{"compound": "Rh2NaAs2", "space_group": "I4/mmm", "method": "r2SCAN meta-GGA", "unit cell volume [Å³]": 192.2, "number of atoms in the cell": 10, "volume per atom [Å³]": 19.22}
{"compound": "Co3TaTi4", "space_group": "P4/mmm", "method": "r2SCAN meta-GGA", "volume of the unit cell [Å³]": 112.1, "number of formula units Z": 1, "volume per atom [Å³]": 14.01}
{"compound": "TaPbSbO6", "space_group": "F-43m", "method": "SevenNet-0+D3(BJ) (machine-learned potential)", "conventional cell volume (36 atoms) [Å³]": 500.1}
{"compound": "InP", "space_group": "P42/mnm", "method": "GFN1-xTB (tight binding)", "unit-cell volume [Å³]": 226.6, "number of formula units Z": 4}
{"compound": "Bi2CaCl2", "space_group": "R-3m", "method": "rev-vdW-DF2", "volume of the unit cell (hexagonal axes) [Å³]": 501.9, "number of formula units Z": 3}
{"compound": "Zn2CdMgTe4", "space_group": "I-42m", "method": "DFT (PBEsol)", "volume of the unit cell [Å³]": 491.7, "number of formula units Z": 2}
{"compound": "Zn4Cd3HgMg4As8", "space_group": "C2/c", "method": "r2SCAN meta-GGA", "cell volume V [Å³]": 3710, "number of formula units Z": 8}
{"compound": "VKCl6", "space_group": "R-3", "method": "BEEF-vdW", "unit cell volume (hexagonal axes, Z = 3) [Å³]": 674.2, "volume per atom [Å³]": 28.09}
{"compound": "W3NbTa2C5", "space_group": "P1", "method": "PET-OMAD-S (machine-learned potential)", "conventional cell volume [Å³]": 123.1, "number of atoms in the cell": 11, "volume per atom [Å³]": 11.19}
{"compound": "Cd6HgS7", "space_group": "R3m", "method": "DFT (PBEsol)", "unit cell volume (hexagonal axes) [Å³]": 1046, "number of atoms in the cell": 42}
{"compound": "SnCoBr5F", "space_group": "P21", "method": "r²SCAN+U", "volume of the unit cell (16 atoms) [Å³]": 472.6, "volume per atom [Å³]": 29.54}
{"compound": "3R-ZrCl2", "space_group": "R3m", "method": "HSE06+D3", "volume of the unit cell (hexagonal axes, Z = 3) [Å³]": 183.2}
{"compound": "Hf8O13", "space_group": "R-3", "method": "DFT (PBE)", "unit-cell volume (hexagonal axes, Z = 3) [Å³]": 891.2}
{"compound": "AsSbSeTe2", "space_group": "R3m", "method": "r²SCAN+rVV10", "volume of the unit cell (hexagonal axes) [Å³]": 431.3, "number of atoms in the cell": 15, "volume per atom [Å³]": 28.75}
{"compound": "Ba2Ni2Ga", "space_group": "R-3m", "method": "optB86b-vdW", "volume of the conventional unit cell (hexagonal axes, Z = 3) [Å³]": 429.8}
{"compound": "Mo3Ta", "space_group": "Immm", "method": "PET-OMat-S (machine-learned potential)", "unit cell volume (8 atoms) [Å³]": 130.6, "volume per atom [Å³]": 16.32}
{"compound": "W2Ta", "space_group": "P63/mmc", "method": "r2SCAN meta-GGA", "volume of the unit cell (12 atoms) [Å³]": 207.8, "volume per atom [Å³]": 17.31}
{"compound": "ordered Hg0.25Zn0.75S0.25Te0.75", "space_group": "R3m", "method": "DFT-LDA", "unit cell volume (hexagonal axes) [Å³]": 639.4, "number of atoms in the cell": 24}
{"compound": "D024 Pd3Hf", "method": "B3LYP", "cell volume V [Å³]": 264.0, "number of atoms in the cell": 16}
{"compound": "GaAlInBP4", "space_group": "Pm", "method": "PET-OMAD-S (machine-learned potential)", "unit cell volume [Å³]": 152.1, "number of atoms in the cell": 8}
{"compound": "TiPt2IrSi4", "space_group": "Pm", "method": "MACE-MPA-0 (machine-learned potential)", "cell volume V (Z = 1) [Å³]": 120.8}
{"compound": "Ga24OsB7N32", "space_group": "P1", "method": "r2SCAN meta-GGA", "unit cell volume (Z = 1) [Å³]": 660.5, "volume per atom [Å³]": 10.32}
{"compound": "ordered CeCuAl0.5Ga2.5", "space_group": "Amm2", "method": "DFT (PBEsol)", "unit cell volume (20 atoms) [Å³]": 358.5}
{"compound": "alpha-PbO2-type TiO2", "method": "DFT (PBEsol)", "cell volume (Z = 4) [Å³]": 121.8}
{"compound": "β-Mg2Si", "method": "DFT-LDA", "unit cell volume (12 atoms) [Å³]": 249.5}
{"compound": "Ge2Si", "space_group": "P3m1", "method": "GFN1-xTB (tight binding)", "cell volume [Å³]": 141.2, "number of formula units Z": 2, "volume per atom [Å³]": 23.53}
{"compound": "Sn4Fe", "space_group": "P4/mcc", "method": "r2SCAN meta-GGA", "remark": "doubtful", "unit cell volume (10 atoms) [Å³]": 226.6, "volume per atom [Å³]": 22.66}
{"compound": "CrP2O7", "space_group": "P21/c", "method": "r²SCAN+U", "unit-cell volume (Z = 4) [Å³]": 488.0}
{"compound": "ZnMg2O3", "space_group": "P-3m1", "method": "r2SCAN meta-GGA", "unit cell volume [Å³]": 56.49, "number of atoms in the cell": 6, "volume per atom [Å³]": 9.415}
{"compound": "CsRbAgBi", "space_group": "Ama2", "method": "DFT (PBEsol)", "unit cell volume [Å³]": 645.8, "number of atoms in the cell": 16}
{"compound": "Ta2LuO5N", "space_group": "C2", "method": "DFT (PBE)", "cell volume [Å³]": 438.1, "number of atoms in the cell": 36}
{"compound": "K2Cu3InS4", "space_group": "P42/mcm", "method": "DFT (PBE)", "cell volume (20 atoms) [Å³]": 428.8}